| compound | space group | system | method | remark | result |
|---|---|---|---|---|---|
| Y₃LuO₆ | No. 5 | - | r²SCAN | - | root mean square displacement (RMSD) of Lu along the crystallographic a axis at 298 K 0.061 angstrom; √⟨u_b²⟩ of Lu at 298 K 0.061 angstrom; root mean square atomic displacement (Lu, ∥ c, 298 K) 0.061 angstrom; root mean square displacement (RMSD) of Y along the crystallographic a axis at 298 K 0.063 angstrom; √⟨u_b²⟩ of Y at 298 K 0.063 angstrom; root mean square atomic displacement (Y, ∥ c, 298 K) 0.063 angstrom |
| AuPdRb₂F₆ | No. 225 | - | HSE | - | cell volume per atom 17.2 A^3/atom |
| C₂₀H₁₆ | No. 2 | - | r2SCAN+rVV10 shifted to the HSE06 gap | - | n (λ = 589 nm, E at 27° to a) 1.80; principal refractive index at 589 nm (42° from b) 1.89; n(589 nm) at 27° from c 2.18 |
| Ti₂AlO₅ | No. 12 | - | r²SCAN | - | cell volume per atom 10.8 A^3/atom |
| LaRb₂CsCl₆ | No. 146 | - | r2SCAN with spin–orbit coupling | - | VB spin splitting 29 meV; spin splitting of the conduction band 4 meV |
| CoFeSi₂ | No. 123 | - | HSE | - | calculated bandgap 0.00 eV |
| GaIn₂Ca₈ | No. 12 | - | r²SCAN | - | ρλ along the worst axis 150 ×10⁻¹⁶ Ω m²; charge-current spin polarization Pj 66 % |
| NiBaP₂O₇ | No. 2 | - | r2SCAN+U | - | shear modulus 36.2 GPa; tensile modulus 91.1 GPa; ν 0.26; ρ_calc 4.30 g cm⁻³; bulk modulus 55.4 GPa; AU 1.1 |
| ZrPa₂CoS₅ | No. 36 | - | r²SCAN | - | free-carrier plasma frequency 1.51 eV; r.m.s. Fermi speed 2.16 ×10⁵ m/s; ρλ 52.7 ×10⁻¹⁶ Ω m²; minimum plasma frequency 0.46 eV; ωp,max 2.41 eV; product of bulk resistivity and mean free path (ρ0λ) along the optimal axis 22.1 ×10⁻¹⁶ Ω m² |
| W₂CoCl₁₀ | No. 9 | - | r2SCAN+U+rVV10 and HSE06 | - | elastic tensor component C46 1.5 GPa |
| PdMg₃La₄ | No. 123 | - | r²SCAN | - | reflectivity at 450 nm 55 %; reflectivity at 550 nm 53 %; reflectivity at 633 nm 58 %; reflectivity at 650 nm 58 % |
| film of monoclinic Ta₂Te₃ (201̄) on cubic SrMg (110) | - | - | r2SCAN+rVV10 | - | work of separation W_sep 1.16 J/m2; shortest film–substrate distance 2.94 angstrom; contact potential across the interface 1.89 eV |
| Sr2La2O5 | Cmce | - | r2SCAN+rVV10 | - | ρ_calc 6.24 g cm⁻³; energy relative to competing phases 52 meV per atom; cohesive energy 6.33 eV atom⁻¹ |
| h-MgO | P63/mmc | - | r²SCAN | - | magnitude of the O quadrupole coupling constant 0.444 MHz; highest nuclear quadrupole resonance frequency of oxygen 0.133 MHz |
| CrAsSe₃ | No. 12 | temperature: 300, mass of: As, mass: 31.0 | Boltzmann equation in r2SCAN+rVV10, with As's mass set to 31 | - | r²SCAN BTE mode-averaged phonon linewidth normalized by frequency at 300 K with mass substitution on one element 1.11 %; coherence fraction κC/(κP + κC) at 300 K from r2SCAN BTE calculations with one element's mass modified 2.36 %; four-phonon contribution to the total scattering rate of heat-carrying phonons at 300 K with one element's mass modified (BTE, r2SCAN) 4.2 %; phonon mean free path at 50% cumulative lattice thermal conductivity at 300 K (BTE, r2SCAN, one element's mass changed) 63.7 nm |
| AgGeF₆ | No. 2 | - | r²SCAN | - | energy above the convex hull 0.0 meV per atom; cohesive energy 3.65 eV atom⁻¹; ρ_calc 4.72 g cm⁻³ |
| Bi₂Ba₇SbO₂ | No. 139 | - | r2SCAN+rVV10 | - | L* (CIELAB colour) 64; redness (a*) -5; CIELAB b* 0.00; CIE 1976 a,b chroma 5 |
| Sr3Sc2TeO9 | P-3m1 | - | r²SCAN | - | enthalpy of formation -3.00 eV atom⁻¹ |
| VSbTe₄ | No. 12 | - | r2SCAN+rVV10 | - | enthalpy of formation -0.24 eV atom⁻¹ |
| Al₂TbGe₂ | No. 164 | - | r²SCAN | - | temperature coefficient of resistivity at 300 K 0.36 % per K; electrical resistivity at 77 K 3.1 micro-ohm cm; resistivity of a 8 nm nanowire along the most favorable of the three axes at 300 K 23 micro-ohm cm; current-weighted electron mean free path at 300 K 9.9 nm; τ_Drude (300 K) 12 fs; electron thermal conductivity ke at 300 K (WF law) 40 W/mK |
| Tl₉CmTe₆ | No. 87 | - | r2SCAN+rVV10 | - | mean Bader atomic volume of thallium 29.3 Å^3; average QTAIM atomic volume of Cm 22.2 Å^3; mean Bader atomic volume of tellurium 39.2 Å^3 |
| HgBaO₂ | No. 166 | - | HSE | - | onset energy of strong light absorption (abs. coeff. 10/μm) 4.363 eV; reflectivity at 589 nm 9.986 %; RI at 589 nm 1.924; k at 589 nm 0.000; RI at 193 nm 1.953; k at 193 nm 0.887 |
| Hf2ZrO | Cc | (30-1) surface | r²SCAN | - | surface energy per unit area 2.08 J/m2 |
| Sn₂BaP₂ | No. 166 | - | r²SCAN | - | enthalpy of formation -0.59 eV atom⁻¹ |
| CuPd₅Mn₂ | No. 139 | - | r²SCAN | - | enthalpy of formation -0.35 eV atom⁻¹ |
| Pb3Hf2SnO9 | P3m1 | - | M08-HX | - | calculated bandgap 6.96 eV |
| (0001) NiMoP surface | No. 189 | terminated by Ni₃P₂ over Mo₃P | r²SCAN | - | E_vac − EF 4.91 eV |
| C₁₀H₈Br₂N₂Pb | No. 15 | - | r2SCAN+rVV10 | - | ΔE(VB1–VB2) 0.07 eV |
| WRb₂O₄ | No. 12 | Nb atom occupying a W lattice site (Nb_{W}) | r2SCAN with HSE06 band edges | further charges may be stable | number of singly occupied orbitals in the +1 charge state 0.00; number of singly occupied orbitals in the 0 charge state 1; number of singly occupied orbitals in the -1 charge state 0.00 |
| cubic ZrO2 | Fm-3m | electrons | HSE06 with spin–orbit coupling | - | maximum S²σ/τ at 300 K 8.4 ×10¹⁰ W/(m K² s); maximum S²σ/τ at 600 K 24 ×10¹⁰ W/(m K² s); maximum S²σ/τ at 900 K 54 ×10¹⁰ W/(m K² s) |
| YTaRh2 | P4/mmm | - | r²SCAN | - | bare intraband plasma frequency ħω_p 4.12 eV; minimum unscreened plasma energy over polarizations 2.57 eV; lowest plasmon energy ħω_pl 11.90 eV; absorptance averaged over the solar spectrum in the opaque limit 45 %; light transmittance τv of a 10 nm layer 25 %; spectral width of the indefinite-permittivity range 0.00 eV |
| InBiBa₂S₅ | No. 36 | F atom occupying a S lattice site (F_{S}), site 4a at 0 0.5 0.91 | r2SCAN+rVV10 with HSE06 band edges | - | charge-state transition level (+1/-1) referenced to the VBM 1.80 eV; charge-state transition level (+1/-1) under the CBM 0.47 eV |